First-principles data

When Sc2Se2Te (Immm) (+0.5% biaxial strain in the (001) plane) is calculated with HSE06 hybrid DFT, the first-shell Te bond distance (max.) is 2.907 Å and the relative change in the (001) interplanar spacing is -0.380 %.